Calculated properties

- Cs₂Pt₃S₄ in Fmmm, orthorhombic, holes: HSE06 + spin-orbit coupling thermopower S with 1e+18 carriers/cm³ at 300 K 543 μV/K, thermopower S with 1e+19 carriers/cm³ at 300 K 348 μV/K, thermopower S with 1e+20 carriers/cm³ at 300 K 176 μV/K, thermopower S with 1e+21 carriers/cm³ at 300 K 82 μV/K
- Mn₂Si in Pnma, orthorhombic: r2SCAN average Bader volume of Mn 11.3 Å3, average Bader volume of Si 14.6 Å3
- CaPd₂PSb in I4mm, tetragonal: r²SCAN+rVV10 E_f -0.8 eV/atom
- Ba₂V₂OSe₂F₂ in I4/mmm, tetragonal: r²SCAN + spin-orbit coupling vanadium orbital moment m_orb for S ∥ c -0.019 Bohr magnetons, orbital contribution to the V magnetic moment with spins oriented along the a axis -0.019 Bohr magnetons
- F-43m ZnSe(100) on Cmc21 SrBi2Ta2O9(100): r²SCAN+rVV10 shortest interatomic distance across the interface 1.99 angstrom, interface dipole Δ 0.96 eV
- Se in C222₁, orthorhombic, +0.5% uniaxial strain along [100]: evGW0@r²SCAN calculated VBM–CBM gap 1.8 eV [experimental value: unstrained Se (P3121): band gap = 1.8 eV (0 K)]
- Ba₈PtSi₂O₁₄ in C2/m, monoclinic, electrons: r²SCAN + spin-orbit coupling thermopower S with 1e+18 carriers/cm³ at 900 K -732 μV/K, thermopower S with 1e+19 carriers/cm³ at 900 K -533 μV/K, thermopower S with 1e+20 carriers/cm³ at 900 K -334 μV/K, thermopower S with 1e+21 carriers/cm³ at 900 K -119 μV/K
- AlB2-type ZrB₂ in P6/mmm, hexagonal, holes: HSE06 + spin-orbit coupling thermopower S with 1e+18 carriers/cm³ at 900 K -29 μV/K, thermopower S with 1e+19 carriers/cm³ at 900 K -29 μV/K, thermopower S with 1e+20 carriers/cm³ at 900 K -30 μV/K, thermopower S with 1e+21 carriers/cm³ at 900 K -32 μV/K
- YCu₃Sc₂S₆ in P31m, trigonal: an optimally tuned hybrid with spin-orbit coupling calculated VBM–CBM gap 2.4 eV
- rock-salt KF(100) grown on orthorhombic SrV₂O₆(001): r²SCAN+rVV10 interfacial work of separation 0.458 J m⁻², shortest interatomic distance across the interface 2.37 angstrom, interface dipole Δ -1.98 eV
- Ti₂Sn₂Te₃SSe₄ in P1, triclinic: PBEsol lowest zone-centre optic mode frequency (negative when imaginary) 25.99 cm^-1
- Rb₂Ag₂CaBr₆ in C2/m, monoclinic: r²SCAN+rVV10 formation energy relative to the convex hull 68 meV per atom, cohesive energy 3.20 eV/atom, density 4.08 g/cm^3
- C9H12N2O4 in P21: r²SCAN+rVV10 electron effective mass 5.10 m₀
- LaRuSi₃ in I4mm, tetragonal: anisotropic Eliashberg theory in PBEsol critical temperature within the anisotropic Migdal–Eliashberg formalism 0.5 K
- ZnInGaO₄ in R3m, rhombohedral, substitutional Na on the Zn site, in the growth that favours it most: r²SCAN with HSE06 band edges (remark: further charges may be stable) energy of formation for net charge +1 with the electron chemical potential at the VBM 2.55 eV, energy of formation for net charge 0 with the electron chemical potential at the VBM 2.34 eV, energy of formation for net charge -1 with the electron chemical potential at the VBM 3.21 eV
- YRu₄As₁₂ in Im3̄, cubic: r2SCAN ηQ(As) 0.48, magnitude of CQ(As) 107 MHz, highest nuclear quadrupole resonance frequency of arsenic 55.5 MHz
- Sr2TiTaO6 in P-1: r²SCAN+U shifted to the HSE06 gap calculated E_onset − Eg 0.45 eV, absorption threshold for vertical transitions at α = 10 μm⁻¹ 2.78 eV, direct contribution to the absorption coefficient at 589 nm 3.0 per μm, theoretical maximum power conversion efficiency of a 0.5 μm thick solar cell from direct absorption 17.9 %
- ZrNi₂Pd in P4/mmm, tetragonal: r2SCAN bare conduction-electron plasma energy Ep 2.43 eV, lowest principal unscreened plasma frequency 2.12 eV, energy of the lowest plasmon mode 9.78 eV, opaque-surface solar absorptance α_sol 40 %, visible light transmission (VLT) through a 10 nm film 9 %, hyperbolic window width 0.00 eV
- NdCo4B in P6/mmm: r2SCAN density 8.47 g/cm^3, energy above the lowest-energy combination of other phases 77 meV per atom, density of states at the Fermi level 0.52 per eV per atom
- Ba3Ir4Zn2 in C2/m: r2SCAN μ_0M_s 0.055 T, spin polarisation at the Fermi level -30 %
- La₂Pt₆SnB in R3̄m, rhombohedral: r2SCAN electronic density of states at the Fermi level N(EF) 0.48 per eV per atom
- Sn₅SbTe₄ in I4/mmm, tetragonal: r²SCAN+rVV10 incompressibility 48 GPa
- Ba6Ca in R-3m: r2SCAN elastic constant C11 20.3 GPa, elastic constant C12 4.3 GPa, elastic constant C13 2.8 GPa, elastic constant C33 22.2 GPa, elastic constant C44 5.5 GPa, elastic constant C14 3.2 GPa
- HgBe₂Te₃ in Cc, monoclinic: r2SCAN r2SCAN-BTE κl ∥ a at 300 K 3.01 W m⁻¹ K⁻¹, lattice contribution to the thermal conductivity along b at 300 K (Boltzmann transport, r2SCAN meta-GGA) 2.77 W m⁻¹ K⁻¹, κph ∥ c (300 K, BTE, r2SCAN) 2.86 W m⁻¹ K⁻¹, phonon MFP at 50% of cumulative κL at 300 K from the Boltzmann transport equation with r2SCAN 206.2 nm, isotopically pure average lattice thermal conductivity at 300 K (r2SCAN, BTE) 2.93 W m⁻¹ K⁻¹, r2SCAN BTE 4ph share of heat-carrying phonon scattering at T = 300 K 16.1 %